Simulation summary

When WMo2 in P4/mmm is calculated with MS2, the volume of the conventional unit cell is 93.71 Å³, the number of atoms in the cell is 6 and the volume per atom is 15.62 Å³.